{"formula": "Rb2BeSiO4", "sg": "F-43m", "xc": "r2SCAN meta-GGA", "conventional cell volume [Å³]": 430.4, "number of formula units Z": 4}
{"formula": "lanthanum aluminum germanide (LaAlGe)", "sg": "I4_1md", "xc": "r2SCAN meta-GGA", "conventional cell volume (12 atoms) [Å³]": 282.9}
{"formula": "zirconium titanate (ZrTiO4)", "sg": "I-4m2", "xc": "PBE+U", "conventional cell volume [Å³]": 160.1, "number of atoms in the cell": 12}
{"formula": "LiNO3·H2O", "sg": "Imm2", "xc": "vdW-DF3-opt2", "conventional cell volume [Å³]": 149.9, "number of formula units Z": 2}
{"formula": "Al5N3As2", "sg": "C2", "xc": "GGA-PBEsol", "conventional cell volume [Å³]": 285.9, "number of formula units Z": 2, "volume per atom [Å³]": 14.29}
{"formula": "Hf4GeC2P", "sg": "P-6m2", "xc": "PET-OMat-S (machine-learned potential)", "conventional cell volume (Z = 1) [Å³]": 124.9}
{"formula": "RbIn3Br4", "sg": "Pmmn", "xc": "r2SCAN+rVV10", "conventional cell volume [Å³]": 532.0, "number of formula units Z": 2}
{"formula": "LaYSbTe", "sg": "R3m", "xc": "optB86b-vdW", "conventional cell volume (hexagonal axes, 12 atoms) [Å³]": 376.8}